Simulation summary

| compound | symmetry | case | functional | work function [eV] |
|---|---|---|---|---|
| Co4Rh | R-3m | (10-11)-oriented surface, 4.4 Å film | optB88-vdW | 4.51 |
| Zr3CoBi | P21/m | (001) surface, 13.9 Å film | DFT-PBEsol | 3.38 |